Calculated properties

We ran r2SCAN+rVV10 shifted to the HSE06 gap on RbK2PaS4 [P2/m] and found that its refractive index at 589 nm (at 54° from a) is 2.03, its refractive index at 589 nm (along b) is 2.21 and its refractive index at 589 nm (at 34° from c) is 2.27. We ran r2SCAN shifted to the HSE06 gap on K2ThW3O12 [R-3m] and found that its refractive index at 589 nm (across c) is 2.14 and its refractive index at 589 nm (along c) is 2.18. When Li$_{2}$Mg$_{3}$MnO$_{6}$ [No. 12] is calculated with r2SCAN+U shifted to the HSE06 gap, the refractive index at 589 nm (along b) is 2.02, the refractive index at 589 nm (perpendicular to the bc plane) is 2.04 and the refractive index at 589 nm (along c) is 2.10. We ran r2SCAN shifted to the HSE06 gap on CrLa$_{3}$S$_{6}$ [No. 58] and found that its refractive index at 589 nm (along a) is 3.06, its refractive index at 589 nm (along b) is 3.04 and its refractive index at 589 nm (along c) is 3.27. When Al$_{2}$CaO$_{8}$Si$_{2}$ [No. 2] is calculated with r2SCAN shifted to the HSE06 gap, the refractive index at 589 nm (at 36° from c) is 1.56, the refractive index at 589 nm (at 27° from b) is 1.58 and the refractive index at 589 nm (at 54° from c) is 1.58. When Ca3Ga2As4 [C2/c] is calculated with r2SCAN shifted to the HSE06 gap, the refractive index at 589 nm (at 40° from c) is 3.58, the refractive index at 589 nm (at 38° from a) is 3.78 and the refractive index at 589 nm (along b) is 3.84. When Ba2CaV2Si4O14 [P1] is calculated with r2SCAN+U shifted to the HSE06 gap, the refractive index at 589 nm (at 31° from a) is 1.71, the refractive index at 589 nm (at 37° from b) is 1.73 and the refractive index at 589 nm (at 34° from c) is 1.80. We ran r2SCAN+rVV10 shifted to the HSE06 gap on GaRb$_{3}$Se$_{3}$ [No. 12] and found that its refractive index at 589 nm (at 35° from c) is 2.02, its refractive index at 589 nm (along b) is 2.10 and its refractive index at 589 nm (at 47° from a) is 2.13. We ran r2SCAN shifted to the HSE06 gap on RaHgF4 [C2/c] and found that its refractive index at 589 nm (nearly perpendicular to the ab plane) is 1.59, its refractive index at 589 nm (along b) is 1.61 and its refractive index at 589 nm (at 6° from a) is 1.64. We ran r2SCAN shifted to the HSE06 gap on Cu2As2O7 [C2/m] and found that its refractive index at 589 nm (at 29° from a) is 1.76, its refractive index at 589 nm (at 50° from c) is 1.91 and its refractive index at 589 nm (along b) is 1.96. We ran r2SCAN+rVV10 shifted to the HSE06 gap on Br$_{6}$Pb$_{2}$Sr [No. 166] and found that its refractive index at 589 nm (across c) is 2.16 and its refractive index at 589 nm (along c) is 2.06. We ran r2SCAN shifted to the HSE06 gap + SOC on BaBi2B4O10 [P21/c] and found that its refractive index at 589 nm (at 3° from c) is 2.00, its refractive index at 589 nm (along b) is 2.03 and its refractive index at 589 nm (nearly perpendicular to the bc plane) is 2.06. When Li2CaNpTe4 [P2/m] is calculated with r2SCAN+rVV10 shifted to the HSE06 gap, the refractive index at 589 nm (at 26° from a) is 2.74, the refractive index at 589 nm (along b) is 2.84 and the refractive index at 589 nm (at 45° from c) is 2.86. We ran r2SCAN+U shifted to the HSE06 gap on CdF$_{6}$Ni [No. 148] and found that its refractive index at 589 nm (across c) is 1.87 and its refractive index at 589 nm (along c) is 1.90. When I$_{2}$Na$_{4}$O [No. 139] is calculated with r2SCAN shifted to the HSE06 gap, the refractive index at 589 nm (across c) is 1.84 and the refractive index at 589 nm (along c) is 1.85. When C$_{12}$H$_{12}$N$_{2}$O$_{3}$ [No. 2] is calculated with r2SCAN+rVV10 shifted to the HSE06 gap, the refractive index at 589 nm (at 34° from b) is 1.60, the refractive index at 589 nm (at 40° from c) is 1.95 and the refractive index at 589 nm (at 30° from a) is 2.21. When F$_{6}$Fe$_{2}$Na [No. 102] is calculated with r2SCAN+U shifted to the HSE06 gap, the refractive index at 589 nm (across c) is 1.55 and the refractive index at 589 nm (along c) is 1.57. We ran r2SCAN+rVV10 shifted to the HSE06 gap on CsErZnSe3 [#63] and found that its refractive index at 589 nm (along a) is 2.46, its refractive index at 589 nm (along b) is 2.32 and its refractive index at 589 nm (along c) is 2.47. We ran r2SCAN shifted to the HSE06 gap + SOC on BiGaO$_{9}$Se$_{3}$ [No. 19] and found that its refractive index at 589 nm (along a) is 2.01, its refractive index at 589 nm (along b) is 2.03 and its refractive index at 589 nm (along c) is 2.01. When C$_{2}$HO$_{2}$Br$_{3}$ [No. 15] is calculated with r2SCAN+rVV10 shifted to the HSE06 gap, the refractive index at 589 nm (along b) is 1.79, the refractive index at 589 nm (at 5° from c) is 1.79 and the refractive index at 589 nm (nearly perpendicular to the bc plane) is 1.91.